Simulation summary

a learned potential, harmonic, at constant volume, on a structure that the potential relaxed and DFT didn't run on CaPdN (P4/mmm) finished: harmonic heat capacity at 298 K by a learned potential = 62.7 J/(mol K)
PET-MAD, harmonic, at constant volume, on a structure that the potential relaxed and DFT didn't run on RbPdAuCl4 (P21/c) finished: harmonic heat capacity at 298 K by a learned potential = 164.5 J/(mol K)